First-principles data

According to r2SCAN+U, Hg3MoO6 (space group Ia-3) has a unit cell volume of 2504 Å³ and a number of formula units Z of 16.
According to PBEsol, ordered Mg0.75Cd0.25F2 (space group Cmcm, orthorhombic) has a unit cell volume of 575.4 Å³ and a number of atoms in the cell of 48.
According to r2SCAN, Ho6Ir2Au (space group P-6) has a unit cell volume (Z = 1) of 217.7 Å³.
According to r2SCAN, MgHgZnTe3 (space group Imm2) has a unit cell volume (12 atoms) of 390.1 Å³.